[r2SCAN meta-GGA] La3Ge4 (Immm): abs. cross section per particle volume (small sphere in water, 400–700 nm) = 13 μm²/μm³, abs. cross section per particle volume (small sphere in water, 700–1350 nm) = 6.4 μm²/μm³
[r2SCAN meta-GGA] CuPd₂Te₂ (Ibam): abs. cross section per particle volume (small sphere in water, 400–700 nm) = 23 μm²/μm³, abs. cross section per particle volume (small sphere in water, 700–1350 nm) = 5.4 μm²/μm³
[r2SCAN meta-GGA] VAl₁₂ (Im3̄): abs. cross section per particle volume (small sphere in water, 400–700 nm) = 6.7 μm²/μm³, abs. cross section per particle volume (small sphere in water, 700–1350 nm) = 2.1 μm²/μm³
[r2SCAN meta-GGA] TiTaMo (P3m1): abs. cross section per particle volume (small sphere in water, 400–700 nm) = 12 μm²/μm³, abs. cross section per particle volume (small sphere in water, 700–1350 nm) = 4.1 μm²/μm³
[r2SCAN meta-GGA] Zr3RhPtAuZn3 (P-6): abs. cross section per particle volume (small sphere in water, 400–700 nm) = 14 μm²/μm³, abs. cross section per particle volume (small sphere in water, 700–1350 nm) = 5.4 μm²/μm³
[r2SCAN meta-GGA] Mn₆NiPdN₂ (P4/mmm): abs. cross section per particle volume (small sphere in water, 400–700 nm) = 15 μm²/μm³, abs. cross section per particle volume (small sphere in water, 700–1350 nm) = 5.9 μm²/μm³
[r2SCAN meta-GGA] DyRh₂B₂C (I4/mmm): abs. cross section per particle volume (small sphere in water, 400–700 nm) = 16 μm²/μm³, abs. cross section per particle volume (small sphere in water, 700–1350 nm) = 6.6 μm²/μm³
[r2SCAN+rVV10] Y₈Ga₃Te₄S (R3̄m): abs. cross section per particle volume (small sphere in water, 400–700 nm) = 17 μm²/μm³, abs. cross section per particle volume (small sphere in water, 700–1350 nm) = 10 μm²/μm³